First-principles data

At the r2SCAN+SOC level, holes in the valence band of Na2Mg(SO3)2·2H2O (space group No. 2) (remark: The holes are so heavy that they may hop rather than move in bands, which the calculation assumes) shows a peak τ-scaled power factor σS²/τ at 300 K of 3.8 ×10¹⁰ W/(m K² s), a peak τ-scaled power factor σS²/τ at 600 K of 2.9 ×10¹⁰ W/(m K² s) and a peak τ-scaled power factor σS²/τ at 900 K of 3.7 ×10¹⁰ W/(m K² s).
According to r2SCAN, V6O13 (space group C2/m) has a spin magnetic moment μS on the vanadium atom of 0.76 Bohr magnetons.
At the r2SCAN level, the CuAlSSe (010) surface (space group No. 9) (thickness t = 15.3 Å) shows a valence band maximum below the vacuum level of 5.51 eV.
At the r2SCAN level, Ir5In (space group No. 10) (non-spin-polarized) shows a mass density of 19.85 g/cm^3, a cohesive energy of the solid of 6.30 eV/atom and a DOS at EF of 0.875 per eV per atom.
At the r2SCAN level, the V5Ge3 (211) surface (space group No. 140) shows a surface formation energy of 1.93 J m-2.
According to r2SCAN+U, MgNiSnO4 (space group No. 74) has an O 2p electron count per atom (filled states) of 5.2 and an O 2p-band center vs. VBM (occupied states) of -3.24 eV.
At the r2SCAN level, Sc6Ga5Sb (space group No. 65) shows an unscreened plasma frequency of 4.23 eV, a Fermi velocity vF (rms) of 4.48 ×10⁵ m/s, a product of electrical resistivity ρ and carrier mean free path λ of 13.4 ×10⁻¹⁶ Ω m², a lowest plasma frequency ωp of 3.88 eV, a maximum plasma energy ħω_p of 4.39 eV and a ρ0λ along the best axis of 12.2 ×10⁻¹⁶ Ω m².
According to PET-MAD-S 1.6 (machine-learned potential), TaNbWAl (space group No. 123) ((2,2) superlattice) has a C44 of 80.59 GPa, a ν (Hill average) of 0.308, a polycrystalline longitudinal sound velocity of 4.709 km s⁻¹, a shear sound speed (polycrystalline) of 2.479 km s⁻¹ and a ΘD (elastic) of 322.5 K.
At the r2SCAN+rVV10 level, BaInBi2 (space group C2/c) shows a Ba 5p electron count per atom (filled states) of 6.0, a barycentre of the filled part of the Ba 5p band referenced to the Fermi energy of -14.43 eV, an In 5s electron count per atom (filled states) of 1.3, a barycentre of the filled part of the In 5s band referenced to the Fermi energy of -5.90 eV, an In 5p electron count per atom (filled states) of 2.1 and a Bi 6s electron count per atom (filled states) of 1.8.
At the r2SCAN+rVV10 level, glassy Al0.56Si0.44O0.688N0.688 (remark: a learned potential made the glass) shows a harmonic heat capacity at 100 K of 0.199 J/(g K), a harmonic heat capacity at 150 K of 0.363 J/(g K), a harmonic heat capacity at 200 K of 0.511 J/(g K), a harmonic heat capacity at 250 K of 0.637 J/(g K), a harmonic heat capacity at 300 K of 0.741 J/(g K) and a harmonic heat capacity at 400 K of 0.891 J/(g K).
According to r2SCAN, Mn2Ir (space group No. 63) has a dω/dP of the highest-frequency phonon of 2.8 cm-1/GPa, a −d ln ω_max/d ln V of 1.71, a lowest mode Grüneisen constant from 50 cm-1 upwards of 1.44 and a modulus of volume elasticity of 157 GPa.
At the r2SCAN level, BaIn4Sn2 (space group No. 136) shows an imaginary part of the interband dielectric function at 0.5 eV of 135, an imaginary part of the interband dielectric function at 0.75 eV of 75, an imaginary part of the interband dielectric function at 1 eV of 59, an imaginary part of the interband dielectric function at 1.25 eV of 57, an imaginary part of the interband dielectric function at 1.5 eV of 49 and an imaginary part of the interband dielectric function at 2 eV of 26.
According to r2SCAN+U+rVV10, RbSrVBr6 (space group No. 163) has an ab-plane hole mass of 12 m₀ and a mh* (∥ c) of 26 m₀.
According to PBE0, the Ca_{Zr}–C_{O} center in monoclinic ZrO2 (remark: the host may rearrange around C_O–Ca_Zr(+1)) has a complex binding energy (isolated defects minus complex) for C_{O} (q = +3) + Ca_{Zr} (q = -2) -> (C_{O}-Ca_{Zr}) (q = +1) of 1.82 eV.
According to r2SCAN+rVV10 shifted to the HSE06 gap, Bi3S4Cl (space group No. 12) has a calculated absorption onset energy minus bandgap of 0.55 eV, a direct-transition absorption onset at α = 10 × 10⁴ cm⁻¹ of 2.09 eV, a direct contribution to the absorption coefficient at 589 nm of 11 per μm and an ideal solar cell efficiency η (thickness L = 0.5 μm, direct absorption) of 19.8 %.
According to r2SCAN, VCo6Si (space group P4/mmm) has a net magnetic moment μ of 0.83 μ_B/atom.
According to r2SCAN+U, Ba6Co11Ga2O26 (space group No. 164) has a calculated smallest direct gap of 1.05 eV.
At the r2SCAN level, the (111) surface of Ti2MoIr (space group Fm-3m) shows a surface formation energy of 2.91 J m-2.
According to r2SCAN, LiAgCl2 (space group No. 115) has a heat of formation of -1.33 eV/atom.
According to HSE06, the point defect Mg_{i} in glassy Si33.33O66.67 (⟨…⟩ over sites) (remark: this method failed its lab check; a learned potential made the glass; HSE06 spreads holes too much in silica) has an effective U for charge state +1 of 0.49 eV.
According to r2SCAN, CrPd5Te (space group No. 123) has a modulus of the Cr atomic spin moment with SO coupling of 3.57 Bohr magnetons.
According to r2SCAN, Mg3RhBi (space group No. 51) has a rhodium electric field gradient (Vzz) of -10.5 ×10²¹ V/m², an EFG asymmetry parameter η at the Rh site of 0.35, a bismuth electric field gradient (Vzz) of 45.6 ×10²¹ V/m², an EFG asymmetry parameter η at the Bi site of 0.06, an absolute value of the nuclear quadrupole coupling constant of bismuth of 465 MHz and a highest nuclear quadrupole resonance frequency of bismuth of 77.5 MHz.
At the r2SCAN with HSE06 band edges level, the point defect V_{Ca} in CaSeO4 (space group No. 88) (remark: further charges may be stable) shows a double acceptor level (2−/−) above Ev of 2.00 eV and a double acceptor level (2−/−) below Ec of 3.78 eV.
At the r2SCAN level, Ba2Au4SnGe3 (space group No. 115) shows a Fermi-level density of states g(EF) in the presence of SOC of 0.41 per eV per atom.